First-principles data

When Rb2GeP2 [Ibam] is calculated with HSE06 hybrid DFT, the calculated least direct gap is 2.25 eV and the calculated band gap with spin-orbit coupling is 1.92 eV.
When Ba8Sn4S15 (Pca21) is measured, the band gap is 2.31 eV (orthorhombic). When Ba8Sn4S15 [Pca21] is calculated with PBE0, the calculated least direct gap is 3.67 eV.
We ran HSE06 hybrid DFT on C12H24Br2FeN24O6 [P-1] and found that its calculated least direct gap is 1.91 eV and its calculated band gap with spin-orbit coupling is 1.90 eV.
We ran HSE06 hybrid DFT on NaZn(CO3)(OH) [Pc] and found that its calculated least direct gap is 5.62 eV and its calculated band gap with spin-orbit coupling is 5.62 eV.
We ran HSE06 hybrid DFT on C10H21NO3 [P2_1] and found that its calculated least direct gap is 6.68 eV and its calculated band gap with spin-orbit coupling is 6.64 eV.
When LiAlAs2 [Pca2_1] is calculated with r2SCANh, the calculated least direct gap is 2.32 eV and the density is 3.74 g/cm³.
When C8H12Cl2N4Zn [P-1] is calculated with HSE06 hybrid DFT, the calculated least direct gap is 3.57 eV and the calculated band gap with spin-orbit coupling is 3.54 eV.
When MgMn3CrO8 [C2/m] is calculated with HSE06 hybrid DFT, the calculated least direct gap is 2.39 eV.